MgZrN<sub>2</sub> (#166)
functional: r2SCAN meta-GGA
magnetization M: 0.0 μB/atom

RbTlGeSeS2 (C2/m)
functional: r2SCAN+rVV10
energy above hull (E<sub>hull</sub>): 0.0 meV/atom
E<sub>coh</sub>: 3.48 eV/atom
volumetric mass density: 4.79 g cm⁻³
formation enthalpy with spin-orbit coupling: -0.775 eV/atom

In<sub>2</sub>B<sub>2</sub>Al<sub>3</sub>As<sub>7</sub> (#160)
functional: Hartree-Fock
theoretical smallest direct gap: 5.518 eV

Pt₈ZnB₂ (C2/m, #12)
functional: r2SCAN meta-GGA
abs(C<sub>Q</sub>) for B: 0.583 MHz
highest B NQR frequency: 0.315 MHz